Q: What does hybrid DFT (HSE06) give for Ba2ZnF6 (I4/mmm)?
A: The unit cell volume (18 atoms) is 277.5 Å³.

Q: What does DFT (PBEsol) give for Hf2Pt12AlGa (No. 139)?
A: The cell volume is 487.7 Å³ and the number of formula units Z is 2.

Q: What does MACE-MPA-0 (machine-learned potential) give for Ta2AuAl (P4/mmm)?
A: The cell volume V (4 atoms) is 67.91 Å³ and the volume per atom is 16.98 Å³.

Q: What does revTPSS give for zirconium(III) iodide (No. 59) (remark: it relaxed far from the starting structure)?
A: The volume of the conventional unit cell is 937.3 Å³ and the number of atoms in the cell is 16.